crystal, space group, functional, remark, alloy formation enthalpy from the Immm parent compounds Ba2PbF6 and Sr2PbF6 [meV atom⁻¹]
BaSrPbF6, Imm2, HSE06, doubtful: it includes the strain energy of another functional's geometry, 5.382